Computed values

1. O1-NiO2: rVV10 (remark: doubtful: it relaxed to a cell whose proportions differ from the given one's by over 8%) unit-cell volume 29.97 Å³, number of atoms in the cell 3, volume per atom 9.990 Å³
2. PtNiGe2Si2 (R-3m, rhombohedral): DFT-HSE06 unit-cell volume (hexagonal axes) 281.0 Å³, number of formula units Z 3
3. Au2GaSb (R3m): DFT-HSE06 unit-cell volume (hexagonal axes) 257.0 Å³, number of formula units Z 3
4. Mg7Al22O40 (Cm, monoclinic): DFT-HSE06 unit-cell volume (Z = 2) 1288 Å³
5. NbFeSb half-Heusler: TPSS unit-cell volume 207.3 Å³, number of atoms in the cell 12
6. YTiTaO6 (P312): DFT-r2SCAN unit-cell volume 112.0 Å³, number of formula units Z 1, volume per atom 12.44 Å³
7. Cd3Hg2S4Te (Imm2, orthorhombic): HISS+SOC unit-cell volume 535.6 Å³, number of atoms in the cell 20, volume per atom 26.78 Å³
8. CrOCl (Pmmn): rev-vdW-DF2 unit-cell volume 94.53 Å³, number of atoms in the cell 6, volume per atom 15.76 Å³